Simulation summary

- ScIr3Si7 (R-3c, rhombohedral): r2SCAN meta-GGA formation energy -0.71 eV/atom
- Ti8AsP3Sb4 (I4/mmm): SCAN+rVV10 (remark: doubtful: it includes the strain energy of another functional's geometry) formation energy -0.62 eV/atom
- ScZr2Co (Pnma, orthorhombic): r2SCAN meta-GGA formation energy -0.14 eV/atom
- Hf6PtBi2 (P-62m, hexagonal): r2SCAN meta-GGA formation energy -0.45 eV/atom
- RhPtZn4Ge2 (P-6m2, hexagonal): r2SCAN meta-GGA formation energy -0.31 eV/atom
- SrCa3Pt (Pm-3m, cubic): GGA-PBEsol formation energy -0.42 eV/atom
- LuNiSn (Pnma): r2SCAN meta-GGA formation energy -0.66 eV/atom
- RbAu3In4 (P4/mmm, tetragonal): r2SCAN meta-GGA formation energy -0.32 eV/atom
- Sc4S3 (Cmmm): r2SCAN meta-GGA formation energy -1.81 eV/atom
- Ag2CuSbTe4 (I-42m, tetragonal): WC (remark: doubtful: it includes the strain energy of another functional's geometry) formation energy 0.03 eV/atom
- CaAgSb (Pnma): r2SCAN meta-GGA formation energy -0.80 eV/atom
- IBrCl2 (P-1, triclinic): HSE06+D3(BJ) formation energy -0.39 eV/atom
- BaPb(BO3)2 (R-3): r2SCAN meta-GGA formation energy -2.32 eV/atom
- dimolybdenum carbide (Pnnm, orthorhombic): r2SCAN meta-GGA formation energy -0.13 eV/atom [measured: Mo2C (phase not stated): formation enthalpy -10.9 kcal/mol (298 K)]
- Ba2BiBr (R-3m, rhombohedral): r2SCAN+rVV10 formation energy -1.70 eV/atom
- Ba2InMoO6 (I4/mmm, tetragonal): r2SCAN+U formation energy -2.58 eV/atom
- Ti3InN (Pm-3m): GGA-PBEsol formation energy -0.98 eV/atom
- Zn2CrWO6 (P2_1/c, monoclinic): r2SCAN+U formation energy -1.96 eV/atom
- LaMg3N3 (Pc, monoclinic): r2SCAN+rVV10 formation energy -1.08 eV/atom
- defect chalcopyrite mercury indium selenide: r2SCAN meta-GGA formation energy -0.59 eV/atom
- rocksalt niobium carbide, no spin: r2SCAN meta-GGA formation energy -0.64 eV/atom [measured: NbC (Fm-3m): formation enthalpy -138 kJ/mol (298 K)]
- MgAg5Sb (P4/mmm): r2SCAN meta-GGA formation energy 0.02 eV/atom
- Cu3HfTa3O11 (C2/c, monoclinic): r2SCAN+U formation energy -2.62 eV/atom
- Ba3Pd4P4 (Pmmm): r2SCAN meta-GGA formation energy -0.99 eV/atom
- Ca2La2Ir (P4/mmm, tetragonal): HSE06 hybrid DFT (remark: doubtful: it includes the strain energy of another functional's geometry) formation energy -0.38 eV/atom
- YReB2 (Pnma, orthorhombic): r2SCAN meta-GGA formation energy -0.58 eV/atom
- NaBaGaS3 (Pnma, orthorhombic): r2SCAN meta-GGA formation energy -1.60 eV/atom
- sodium oxide (P4_2/mnm, tetragonal): TM (remark: doubtful: it includes the strain energy of another functional's geometry) formation energy -1.19 eV/atom [measured: Na2O (Fm-3m): formation enthalpy -414.22 kJ/mol (298.15 K)]
- Ca2ZnSi2 (C2/m): r2SCAN meta-GGA formation energy -0.50 eV/atom
- Zr3Pt3GeSi2 (Imm2, orthorhombic): HSE06 hybrid DFT formation energy -1.22 eV/atom
- half-Heusler NbRuSb (F-43m, cubic): RPA@r2SCAN formation energy -0.49 eV/atom
- Sc4ZrTi3In4 (C2/m, monoclinic): r2SCAN meta-GGA formation energy -0.39 eV/atom